First-principles data

Q: What does HSE06 give for SrLaMo2O8 (I-4, #82)?
A: The calculated direct band gap is 1.57 eV.

Task: estimate the r2SCAN+rVV10 result for non-crystalline Ge35Se31Te34 (remark: a learned potential made the glass).
Answer: volumetric mass density 4.969 g cm⁻³, Young's modulus 21.885 GPa, average atomic coordination 2.730, avg. bond length 2.536 Å and E_form -0.060 eV per atom

Q: What does r2SCAN-L give for a neutral zinc vacancy (site 2 of 4) in Mg3IrZn8 (Cm, #8) (relative to the pure elements, supercell of 36 atoms) (remark: doubtful: it includes the strain energy of another functional's geometry)?
A: The defect formation energy is 0.5 eV.

Q: What does r2SCAN+DMFT at 600 K with a fixed double counting give for ordered NiCoSe0.5S3.5 (P1, #1)?
A: The proportion of states on the magnetic ions at the poorer edge of the DMFT band gap, defined as 0 if the gap is absent or set by a broad band is 0.00 %.

Task: estimate the HSE06 result for HfSnSe3 (R3m, #160).
Answer: calculated band-gap energy 0.1 eV

Q: What does r²SCAN give for suolunite (Ca2Si2O5(OH)2·H2O)?
A: The C11 is 107 GPa, the C12 is 22.1 GPa, the C13 is 36.2 GPa, the C22 is 126 GPa, the C23 is 59.3 GPa and the C33 is 130 GPa.

Task: estimate the r²SCAN result for Y2Pd3Al9 (C2/c, #15) (remark: metallic, and in good metals electrons carry most of the heat).
Answer: bulk-to-shear modulus ratio 1.57, P-wave velocity VP 6.34 km s⁻¹, speed of sound (transverse waves) 3.72 km s⁻¹, Debye velocity 4.12 km s⁻¹, ΘD 477 K and minimum lattice thermal conductivity κ_min 1.2 W/m·K

Q: What does rVV10 give for ordered Ta0.5Nb0.5OBr2I (Cm, #8) (remark: doubtful)?
A: The electron effective mass is 3.72 m₀.

Task: estimate the r2SCAN+rVV10 result for the Ba2SnTe2Se2 (0 0 1) surface (P21/m, #11) (outermost layer Ba, subsurface Te).
Answer: mean in-plane tensile surface stress 0.0 N/m

Task: estimate the r2SCAN + spin-orbit coupling result for Ba2PdO3 (Immm, #71) (remark: The undoped crystal's own electrons and holes change the coefficient by 10 μV/K or more up to 10¹⁸ per cm³ at 300 K, up to 10²⁰ at 600 K and up to 10²⁰ at 900 K, and the second set's often at heavier doping and lower temperature too. Those values, of which some even have their sign reversed, hang on the gap, and on giving electrons and holes the same relaxation time. r2SCAN usually makes a gap too narrow. HSE06 gives these bands a gap of 1.70 eV).
Answer: undoped conductivity σ along lattice vector a divided by scattering time τ at room temperature 0.0049 ×10¹⁸ per Ω m s, undoped conductivity σ along lattice vector a divided by scattering time τ at 600 K 0.21 ×10¹⁸ per Ω m s, undoped conductivity σ along lattice vector a divided by scattering time τ at 900 K 0.82 ×10¹⁸ per Ω m s, undoped electrical conductivity over relaxation time along the b axis at room temperature 0.047 ×10¹⁸ per Ω m s, undoped electrical conductivity over relaxation time along the b axis at 600 K 2.1 ×10¹⁸ per Ω m s and undoped electrical conductivity over relaxation time along the b axis at 900 K 9.5 ×10¹⁸ per Ω m s

Task: estimate the r2SCAN+rVV10 result for C28H24Cd2N6O12 (P-1, #2).
Answer: electric field gradient (EFG) Vzz at cadmium nuclei -6.30 ×10²¹ V/m² and EFG asymmetry (Cd) 0.34

Task: estimate the r²SCAN result for CaPt2AlSi (P4/nmm, #129).
Answer: bulk elastic modulus 127 GPa